DFT results

- trigonal HfNbN (space group P3m1): DFT (PBEsol) phonon-limited resistivity at 300 K 33.6 μΩ cm
- hcp Zn, (0001) biaxial strain, ε = -2.4%: DFT (PBEsol) phonon-limited resistivity at 300 K 9.6 μΩ cm; vs experiment: unstrained Zn (P63/mmc): resistivity 5.92 μΩ cm (298 K, conductivity)